Computed values

compound, symmetry, method, result
Fe1 H2 Li3 O10 P2 V1, P1, r²SCAN+U, separation of the two highest valence bands in the VBM spin channel 0.52 eV
C₈H₁₆N₂O₁₂Se₂V₂, P1̄, r²SCAN+rVV10, separation of the two highest valence bands in the VBM spin channel 0.08 eV
RbLiMnSe2, I-4m2, r²SCAN+rVV10, separation of the two highest valence bands in the VBM spin channel 0.56 eV
Ca3 Cl4 Eu1 F4, P4mm, DFT-r2SCAN, separation of the two highest valence bands in the VBM spin channel 0.00 eV
Sr2InIrO6, C2/m, DFT-r2SCAN, separation of the two highest valence bands in the VBM spin channel 0.04 eV
h-YFeO₃, P6₃/mmc, r²SCAN+U, separation of the two highest valence bands in the VBM spin channel 0.00 eV
Mg2 S8 V1 Y3, R3̄m, DFT-r2SCAN, separation of the two highest valence bands in the VBM spin channel 0.06 eV
MgCoSn2V3(PO4)6, P1, r²SCAN+U, separation of the two highest valence bands in the VBM spin channel 0.02 eV; E_VBM − E_VBM(opposite spin) 1.21 eV
Ca2 O6 V1 Zr1, C2/m, r²SCAN+U, separation of the two highest valence bands in the VBM spin channel 1.36 eV
F2 O1 Ru1, P2₁, DFT-r2SCAN, separation of the two highest valence bands in the VBM spin channel 0.01 eV
Cu1 O6 Po1 Ra2, I4/mmm, DFT-r2SCAN, separation of the two highest valence bands in the VBM spin channel 0.16 eV
Mn1 O3 Sr1, C2/c, r²SCAN+U, separation of the two highest valence bands in the VBM spin channel 0.07 eV
Ba1 Cl8 Ir1 Li2, P1̄, r²SCAN+rVV10, separation of the two highest valence bands in the VBM spin channel 0.00 eV
MnFeSbO6, P42nm, r²SCAN+U, separation of the two highest valence bands in the VBM spin channel 0.26 eV
Li4 O6 Rh1 Ti1, C2, DFT-r2SCAN, separation of the two highest valence bands in the VBM spin channel 0.22 eV
CuGaAlO4, P4122, DFT-r2SCAN, separation of the two highest valence bands in the VBM spin channel 0.00 eV
Cl4 Cs2 F2 Nb1, I4/mmm, r²SCAN+rVV10, separation of the two highest valence bands in the VBM spin channel 2.32 eV
O4 V2 Zn1, I4₁/a, r²SCAN+U, separation of the two highest valence bands in the VBM spin channel 0.00 eV
Hg1 Np1 O8 S2, P3̄m1, r²SCAN+rVV10, separation of the two highest valence bands in the VBM spin channel 0.00 eV
Ba3 Br2 Gd2 O5, I4/mmm, DFT-r2SCAN, separation of the two highest valence bands in the VBM spin channel 0.00 eV
SrEuAg2Te2F2, P4mm, DFT-r2SCAN, separation of the two highest valence bands in the VBM spin channel 0.00 eV; E_VBM − E_VBM(opposite spin) 1.31 eV
Cs3 O8 Os2 Rb1, P3̄m1, DFT-r2SCAN, separation of the two highest valence bands in the VBM spin channel 0.00 eV
Br6 Cs1 In2 Ti1, Cm, r²SCAN+U+rVV10, separation of the two highest valence bands in the VBM spin channel 0.91 eV
Ca1 Cl8 Fe2 Na1, P1̄, r²SCAN+U+rVV10, separation of the two highest valence bands in the VBM spin channel 0.98 eV
Cs2 O4 Pu1, I4/mmm, DFT-r2SCAN, separation of the two highest valence bands in the VBM spin channel 0.74 eV
In1 Ir1 O6 Sc1, P3̄1c, DFT-r2SCAN, separation of the two highest valence bands in the VBM spin channel 0.00 eV
Ag2 O6 Pm1 Pu1, R3̄, DFT-r2SCAN, separation of the two highest valence bands in the VBM spin channel 0.00 eV
Li2AgSiF8, Cmmm, DFT-r2SCAN, separation of the two highest valence bands in the VBM spin channel 0.37 eV
Cu1 Fe1 Mg30 O32, P4/mmm, r²SCAN+U, separation of the two highest valence bands in the VBM spin channel 0.62 eV; E_VBM − E_VBM(opposite spin) 0.30 eV
Mo1 Na2 O6 W1, P2₁/c, r²SCAN+U, separation of the two highest valence bands in the VBM spin channel 0.00 eV
Fe1 Mg30 Mn1 O32, Pmmm, r²SCAN+U, separation of the two highest valence bands in the VBM spin channel 0.11 eV; E_VBM − E_VBM(opposite spin) 0.93 eV
Mn3 O12 P3 Sr1, Imma, r²SCAN+U, separation of the two highest valence bands in the VBM spin channel 0.00 eV